Calculated properties

MgZn2S3 (Cmc21), at 300 K by r2SCAN => lattice thermal conductivity 16 W/(m K), isotopically pure lattice thermal conductivity 16 W/(m K), lattice thermal conductivity in 100 nm grains 5.7 W/(m K), lattice thermal diffusivity 8.7 mm²/s, isochoric heat capacity 1.80 MJ/(m³ K), heat capacity weighted anharmonic linewidth percent of frequency 1.3